With r2SCAN, we obtain for a dilute Si solute in Y2BiO2 (I4/mmm) (remark: it replaces Bi; with a chemical potential of -0.93 eV for the replaced atom) an enthalpy of solution from the pure element of 0.80 eV.
Calculations on Sc2TlI6 (C2/m) with r²SCAN+rVV10 yield a spacing between the uppermost valence band and the next one of like spin of 2.01 eV.